{"compound": "Co6Y12Te", "space_group": "Im-3", "method": "r2SCAN", "D_calc [g/cm3]": 5.54, "signed distance to the hull of all other phases (positive above) [meV/atom]": 31, "cohesive energy of the solid [eV/atom]": 4.43, "DOS at E_F [per eV per atom]": 0.57}
{"compound": "Mg3N2", "space_group": "C2/m", "method": "r2SCAN", "D_calc [g/cm3]": 2.71, "signed distance to the hull of all other phases (positive above) [meV/atom]": 108, "cohesive energy of the solid [eV/atom]": 3.76, "measured": "Mg3N2 (Ia-3): cohesive energy 442.96 kcal/mol (enthalpy of atomisation at 298.15 K); Mg3N2 (cubic, Ia-3): density 2.71 g/cm³ (298 K)"}
{"compound": "In3YO6", "space_group": "P21/c", "method": "r2SCAN", "D_calc [g/cm3]": 6.75, "cohesive energy of the solid [eV/atom]": 5.15}
{"compound": "Ag2PtHfO5", "space_group": "P-1", "method": "r2SCAN", "D_calc [g/cm3]": 9.60, "cohesive energy of the solid [eV/atom]": 5.02}
{"compound": "Sn5Hf3S12", "space_group": "Pm", "method": "r2SCAN+rVV10", "D_calc [g/cm3]": 5.30, "signed distance to the hull of all other phases (positive above) [meV/atom]": 6, "cohesive energy of the solid [eV/atom]": 4.82}
{"compound": "D019 GaFe3", "method": "r2SCAN", "D_calc [g/cm3]": 8.07}
{"compound": "Cu2AgPSe4", "space_group": "I-42m", "method": "r2SCAN", "D_calc [g/cm3]": 5.55, "signed distance to the hull of all other phases (positive above) [meV/atom]": 0, "cohesive energy of the solid [eV/atom]": 3.21}
{"compound": "GaNiFe6N2", "space_group": "Fm-3m", "method": "r2SCAN", "D_calc [g/cm3]": 7.55}
{"compound": "non-crystalline (Bi2O3)0.493(PbO)0.507", "method": "r2SCAN+rVV10", "remark": "a learned potential made the glass; the cells have voids", "material density [g/cm3]": 8.14}
{"compound": "Zn2Ru2O5", "space_group": "P-1", "method": "r2SCAN", "D_calc [g/cm3]": 6.82, "cohesive energy of the solid [eV/atom]": 4.39}
{"compound": "Ir2MoZr3", "space_group": "Cmmm", "method": "r2SCAN", "D_calc [g/cm3]": 11.65, "avg. NN distance r_NN [Å]": 2.847, "length of lattice vector a [Å]": 4.617, "b [Å]": 13.84, "lattice parameter c [Å]": 3.364, "mean distance between the zirconium site and the 8 closest atoms [Å]": 2.855}
{"compound": "W3InO9", "space_group": "P6mm", "method": "r2SCAN+U", "D_calc [g/cm3]": 7.44}
{"compound": "Na2SnSe3", "space_group": "Cc", "method": "r2SCAN+rVV10", "D_calc [g/cm3]": 3.71, "signed distance to the hull of all other phases (positive above) [meV/atom]": 51, "cohesive energy of the solid [eV/atom]": 3.20, "measured": "Na2SnSe3 (orthorhombic): density 3.86 g/cm³ (single crystal, calculated from X-ray cell)"}
{"compound": "Li2NiZnSb2", "space_group": "F-43m", "method": "r2SCAN", "D_calc [g/cm3]": 5.73, "signed distance to the hull of all other phases (positive above) [meV/atom]": 74, "cohesive energy of the solid [eV/atom]": 2.79, "DOS at E_F [per eV per atom]": 0.41}
{"compound": "non-crystalline (SiO2)0.735(ZrO2)0.184(Al2O3)0.081", "method": "r2SCAN+rVV10", "remark": "a learned potential made the glass", "material density [g/cm3]": 2.781, "tensile modulus [GPa]": 71.544, "mean cation coordination number": 4.275, "mean bond length [Å]": 1.735, "energy of formation [eV/atom]": -3.084}
{"compound": "non-crystalline (SiO2)0.58(BaO)0.26(ZrO2)0.16", "method": "r2SCAN+rVV10", "remark": "a learned potential made the glass", "material density [g/cm3]": 3.76}
{"compound": "MnCaPF", "space_group": "P4/nmm", "method": "r2SCAN", "D_calc [g/cm3]": 3.68, "signed distance to the hull of all other phases (positive above) [meV/atom]": -10, "cohesive energy of the solid [eV/atom]": 4.62}
{"compound": "MoSc2O6", "space_group": "P42/mnm", "method": "r2SCAN+rVV10", "D_calc [g/cm3]": 4.48, "signed distance to the hull of all other phases (positive above) [meV/atom]": 24, "cohesive energy of the solid [eV/atom]": 6.61}
{"compound": "BiRuLa3", "space_group": "Pnma", "method": "r2SCAN+rVV10", "D_calc [g/cm3]": 7.82}
{"compound": "LaRh6GaGe3", "space_group": "P-6m2", "method": "r2SCAN", "D_calc [g/cm3]": 10.01, "signed distance to the hull of all other phases (positive above) [meV/atom]": 15, "cohesive energy of the solid [eV/atom]": 5.40, "DOS at E_F [per eV per atom]": 0.40}
{"compound": "InGeTe3", "space_group": "P-31m", "method": "vdW-DF-cx", "D_calc [g/cm3]": 6.11, "signed distance to the hull of all other phases (positive above) [meV/atom]": 6}
{"compound": "GaNaTe2", "space_group": "I4/mcm", "method": "r2SCAN+rVV10", "D_calc [g/cm3]": 5.10, "signed distance to the hull of all other phases (positive above) [meV/atom]": -3, "cohesive energy of the solid [eV/atom]": 3.00}
{"compound": "FeRhO6S", "space_group": "P2/c", "method": "r2SCAN+U+rVV10", "D_calc [g/cm3]": 5.03, "signed distance to the hull of all other phases (positive above) [meV/atom]": 176, "DOS at E_F [per eV per atom]": 0.17}
{"compound": "Ca5Ag2Bi", "space_group": "I4/mcm", "method": "r2SCAN", "D_calc [g/cm3]": 4.26, "signed distance to the hull of all other phases (positive above) [meV/atom]": 25, "cohesive energy of the solid [eV/atom]": 2.80, "DOS at E_F [per eV per atom]": 0.50}
{"compound": "ordered Ga0.5Al0.5N", "space_group": "Pna21", "method": "r2SCAN+rVV10", "D_calc [g/cm3]": 4.78, "signed distance to the hull of all other phases (positive above) [meV/atom]": 2, "cohesive energy of the solid [eV/atom]": 5.29}
{"compound": "SrCaAs4", "space_group": "C2/m", "method": "r2SCAN", "D_calc [g/cm3]": 4.765, "avg. NN distance r_NN [Å]": 2.819, "length of lattice vector a [Å]": 8.870, "b [Å]": 3.793, "lattice parameter c [Å]": 9.076, "angle β between the conventional lattice vectors a and c [degrees]": 102.7}
{"compound": "RuVLiSi", "space_group": "P4/nmm", "method": "r2SCAN", "D_calc [g/cm3]": 6.11, "signed distance to the hull of all other phases (positive above) [meV/atom]": 266, "cohesive energy of the solid [eV/atom]": 4.59}
{"compound": "SnYCd2N", "space_group": "P4/mmm", "method": "PBEsol", "D_calc [g/cm3]": 7.487, "avg. NN distance r_NN [Å]": 2.502, "length of lattice vector a [Å]": 4.613, "lattice parameter c [Å]": 4.652, "mean distance between the cadmium site and the 2 closest atoms [Å]": 2.307}
{"compound": "FeCoLi2O4", "space_group": "P2/m", "method": "r2SCAN+U", "D_calc [g/cm3]": 4.67, "signed distance to the hull of all other phases (positive above) [meV/atom]": 37}
{"compound": "TaTi", "space_group": "Pmmn", "method": "r2SCAN", "D_calc [g/cm3]": 10.79, "avg. NN distance r_NN [Å]": 2.816, "length of lattice vector a [Å]": 3.355, "b [Å]": 4.478, "lattice parameter c [Å]": 9.377, "average distance from Ta to its 8 nearest neighbors [Å]": 2.855}
{"compound": "GaCdAgBaPo4", "space_group": "I-4", "method": "HSE06+D3", "D_calc [g/cm3]": 7.98, "signed distance to the hull of all other phases (positive above) [meV/atom]": 59}
{"compound": "Mo3CsS3", "space_group": "P63/m", "method": "r2SCAN", "D_calc [g/cm3]": 5.05, "signed distance to the hull of all other phases (positive above) [meV/atom]": -64, "cohesive energy of the solid [eV/atom]": 4.75}